Computed values

Y2Cu5Al5 (Pmmm, No. 47); DFT (r2SCAN); absorption of a small sphere in water (400 to 700 nm): 13 μm²/μm³; absorption of a small sphere in water (700 to 1350 nm): 6.8 μm²/μm³
CoH4C6O3 (P-1, No. 2); r2SCAN+rVV10; field gradient Vzz (Co): -11.2 ×10²¹ V/m²; field gradient's asymmetry (Co): 0.14; quadrupole coupling size (Co): 114 MHz; highest NQR line (Co): 24.4 MHz